Calculations on the bcc Nb(111)/hexagonal Zn(0001) interface with r2SCAN+rVV10 yield a work of separation of 3.08 J/m², a shortest distance across of 2.64 Å and a contact potential of -0.45 eV.

With r2SCAN+rVV10, we obtain for the cubic TiN(100)/cubic ScAuSn(100) interface (remark: this method failed a lab check: work of separation) a work of separation of 1.19 J/m².

With r2SCAN+rVV10, we obtain for I4/mmm Ba4Sb2O(001) on P-4m2 AlInP2(100) [zincblende (110)] a work of separation of 0.57 J/m², a shortest distance across of 2.98 Å and an interface dipole of -1.50 eV.

Calculations on the cubic Nb3Ge(110)/pyrochlore Ca2Nb2O7(110) interface with r2SCAN+rVV10 (remark: this method failed a lab check: work of separation) yield a work of separation of 2.36 J/m².

With r2SCAN+rVV10, we obtain for the W5Si3(101)–Bi(0001) interface a work of separation of 1.38 J/m², a work of adhesion (at most twice the metal's surface energy) of 0.62 J/m², a contact angle of 0 degrees and a spacing of 2.15 Å.

Calculations on the orthorhombic AlGaN2(010) [wurtzite (10-10)]/ε-ZnO2H2(001) interface with r2SCAN+rVV10 yield a work of separation of 1.71 J/m², a shortest distance across of 1.92 Å and an interface dipole of -1.16 eV.

With r2SCAN+rVV10, we obtain for the HfC(001)–TiAl(101) interface a work of separation of 2.57 J/m², a work of adhesion (at most twice the metal's surface energy) of 2.57 J/m², a contact angle of 75.2 degrees and a spacing of 1.79 Å.

Calculations on Fm-3m CaF2(110) on R-3c AlF3(10-14) with r2SCAN+rVV10 yield a work of separation of 1.35 J/m², a shortest distance across of 1.77 Å and an interface dipole of -4.12 eV.